With PBEsol on HSE06 bands+SOC, we obtain for p-type conduction in zinc blende beryllium selenide [F-43m] a total DOS mass md* at T = 300 K of 0.90 m_0, an effective density of states N_eff at 300 K of 2.2 ×10¹⁹ per cm³, a modelled thermopower at 300 K for a carrier density of 1 × 10¹⁸ cm⁻³ of 430 μV/K, a modeled (S²σ)_max at 300 K of 24 μW/(cm K²), an ion-clamped dielectric constant of 5.50 and a total dielectric constant (electronic + ionic) of 7.2.